DFT-r2SCAN gives triclinic Na<sub>4</sub>Cu<sub>2</sub>NiF<sub>10</sub> (space group P-1) a magnetic moment of 0.00 μB/formula unit.
r²SCAN+rVV10 gives trigonal Cs<sub>2</sub>PaF<sub>6</sub> (space group P-3m1) (remark: the magnetic order is undecided) a magnetic moment of 1.00 μB/formula unit.
r²SCAN+rVV10 gives monoclinic Na<sub>2</sub>BiScTe<sub>4</sub> (space group P2/m) a magnetic moment of 0.00 μB/formula unit.
DFT-r2SCAN gives hexagonal Th<sub>2</sub>Be<sub>3</sub>Ge (space group P-6m2) (remark: the magnetic order is undecided) a magnetic moment of 0.65 μB/formula unit.
DFT-r2SCAN predicts that tetragonal Mg<sub>2</sub>Ir<sub>5</sub>GaB<sub>2</sub> (space group P4/mbm) has a magnetic moment of 0.00 μB/formula unit.
DFT-r2SCAN predicts that cubic Pt<sub>8</sub>Si<sub>3</sub> (space group Pm-3m) has a magnetic moment of 0.00 μB/formula unit.
vdW-DF3-opt2 gives A15 Ti<sub>3</sub>Ir (space group Pm-3n) a magnetic moment of 0.00 μB/formula unit.
BEEF-vdW gives rhombohedral PdCrO<sub>2</sub> (space group R-3m) (remark: in its own antiferromagnetic order) a magnetic moment of 0.00 μB/formula unit.
r²SCAN+U gives monoclinic Li<sub>5</sub>Ni<sub>2</sub>SbO<sub>8</sub> (space group C2/m) (remark: the magnetic order is undecided) a magnetic moment of 2.00 μB/formula unit.
DFT-HSE06 predicts that Ca2Ga2Se2S3 (space group P1) has a magnetic moment of 0.00 μB/formula unit.
WC gives tetragonal NbMn<sub>2</sub>Fe (space group P4/mmm) (remark: another spin order may be lower) a magnetic moment of 3.78 μB/formula unit.
DFT-r2SCAN predicts that orthorhombic CsTlAl<sub>2</sub>O<sub>4</sub> (space group Pmc2<sub>1</sub>) has a magnetic moment of 0.00 μB/formula unit.
DFT-r2SCAN gives ScTiN2 (space group I41/amd) a magnetic moment of 0.00 μB/formula unit.
DFT-r2SCAN gives ZrO2 (space group P21/m) a magnetic moment of 0.00 μB/formula unit.
DFT-r2SCAN gives orthorhombic Ru<sub>3</sub>Rh<sub>5</sub> (space group Pmm2) a magnetic moment of 0.00 μB/formula unit.
DFT-r2SCAN gives hexagonal Li<sub>2</sub>CaPt<sub>3</sub> (space group P6/mmm) a magnetic moment of 0.00 μB/formula unit.
DFT-r2SCAN gives zircon-type samarium chromate(V) (remark: 4f moments left out; the magnetic order is undecided) a magnetic moment of 1.00 μB/formula unit.
DFT-r2SCAN predicts that tetragonal Yb<sub>5</sub>Fe<sub>4</sub>Al<sub>17</sub>Si<sub>6</sub> (space group P4/mmm) has a magnetic moment of 0.00 μB/formula unit.
r²SCAN+U predicts that orthorhombic CsCoCl<sub>4</sub> (space group F222) has a magnetic moment of 0.00 μB/formula unit.
r²SCAN+rVV10 gives MgZn3Se4 (space group P-43m) a magnetic moment of 0.00 μB/formula unit.
r²SCAN+rVV10 gives trigonal SrCa<sub>2</sub>F<sub>6</sub> (space group P-3m1) a magnetic moment of 0.00 μB/formula unit.
r²SCAN+D4 predicts that monoclinic Nb<sub>2</sub>Br<sub>7</sub>Cl (space group Cc) has a magnetic moment of 0.00 μB/formula unit.
DFT-r2SCAN predicts that MgCo4Ni8Zn3 (space group Pm-3m) (remark: the magnetic order is undecided) has a magnetic moment of 0.00 μB/formula unit.
DFT-PBE gives Heusler TiCo<sub>2</sub>Sn a magnetic moment of 2.0 μB/formula unit.
DFT-r2SCAN predicts that Ti2PdC (space group R3m) has a magnetic moment of 0.39 μB/formula unit.
r²SCAN+rVV10 gives orthorhombic Cs<sub>3</sub>AuCN<sub>2</sub> (space group Pmmm) a magnetic moment of 0.00 μB/formula unit.
rev-vdW-DF2 predicts that PbTeO3 (space group I4mm) has a magnetic moment of 0.00 μB/formula unit.
DFT-r2SCAN predicts that Sr3CaCo4N4 (space group Pmmm) has a magnetic moment of 0.00 μB/formula unit.
r²SCAN+U predicts that tetragonal Rb<sub>2</sub>CoPtF<sub>6</sub> (space group P4/mmm) has a magnetic moment of 0.00 μB/formula unit.
BEEF-vdW gives hexagonal TiCo<sub>6</sub>Sn<sub>6</sub> (space group P6/mmm) (remark: other calculations of this phase find no net moment) a magnetic moment of 0.91 μB/formula unit.
vdW-DF-cx gives orthorhombic HfZrMoTiO<sub>8</sub> (space group P222) (remark: another spin order may be lower) a magnetic moment of 2.00 μB/formula unit.
DFT-r2SCAN predicts that rhombohedral Na<sub>3</sub>CrPu<sub>3</sub>S<sub>8</sub> (space group R-3m) has a magnetic moment of 17.00 μB/formula unit.